TiGeTe6 (C2/m); G0W0 with spin-orbit coupling; calculated energy band gap 0.59 eV
Ge(NH2)2F2 (C2/m, monoclinic); DFT-HSE06; calculated energy band gap 5.75 eV